Crystal  Symmetry  Method  Remark  Result
ReTiC2  #194  DFT (r2SCAN)  -  volume of the conventional unit cell (Z = 2) 79.52 Å³
NiCoMg  #38  DFT (r2SCAN)  -  unit-cell volume (24 atoms) 312.5 Å³
Zn3Sc2Si  #69  vdW-DF3-opt2  -  volume of the conventional unit cell 791.5 Å³; number of atoms in the cell 48; volume per atom 16.49 Å³
In2BaTe4  #66  r2SCAN+rVV10  -  volume of the conventional unit cell (28 atoms) 1068 Å³
SnTiSr2O6  #123  DFT (PBEsol)  -  unit cell volume 126.1 Å³; number of atoms in the cell 10; volume per atom 12.61 Å³
GaB2As2Sb  #156  DFT (PBE)  -  cell volume V 112.0 Å³; number of formula units Z 1; volume per atom 18.66 Å³
Cu2Mg2Ba3As4  #164  PET-OMat-S (machine-learned potential)  -  unit cell volume 291.8 Å³; number of formula units Z 1; volume per atom 26.52 Å³
Al2CuMo  #123  PET-MAD-S 1.6 (machine-learned potential)  -  unit-cell volume 55.29 Å³; number of formula units Z 1; volume per atom 13.82 Å³
Fe2Sr3O4Cl2  #139  r2SCAN+rVV10  -  conventional cell volume 347.9 Å³; number of atoms in the cell 22
MoNiO3  #148  DFT (r2SCAN)  -  unit cell volume (hexagonal axes) 305.0 Å³; number of formula units Z 6; volume per atom 10.17 Å³
ZnRh2Ta  #225  DFT (r2SCAN)  -  cell volume (Z = 4) 233.3 Å³
SnReS4  C2/m  rVV10  -  cell volume V (Z = 2) 257.0 Å³
ReBe2B  P-3m1  DFT (PBEsol)  -  volume of the unit cell 37.88 Å³; number of atoms in the cell 4
AlGaInSbP4  #6  HSEsol  -  unit-cell volume (8 atoms) 180.7 Å³
Zn2La2SiGe  #20  hybrid DFT (HSE06)  -  unit cell volume 547.8 Å³; number of formula units Z 4
Ga7Ge5  Cm  PET-OMAD-S (machine-learned potential)  doubtful  unit cell volume (24 atoms) 432.8 Å³
GaZr  #63  PET-OMat-S (machine-learned potential)  -  volume of the conventional unit cell (Z = 4) 155.8 Å³
Co8FeMn3Si4  #221  DFT (r2SCAN)  -  unit-cell volume 174.4 Å³; number of atoms in the cell 16
antimony selenide  #164  r2SCAN+D3(BJ)  -  conventional cell volume (Z = 1) 137.6 Å³
Hf9Ta3Re2  P63/mmc  DFT (r2SCAN)  -  unit-cell volume (28 atoms) 578.2 Å³
IrCuGe24Si32P6  P1  DFT (r2SCAN)  -  unit cell volume (64 atoms) 1325 Å³; volume per atom 20.70 Å³
AgLi3  #194  WC  -  cell volume V (Z = 2) 130.8 Å³
MoPtSe4  P-6m2  DFT-LDA  -  unit cell volume (6 atoms) 118.3 Å³; volume per atom 19.72 Å³
TaSiGe2  R-3m  DFT (PBEsol)  -  unit cell volume (hexagonal axes, Z = 3) 201.6 Å³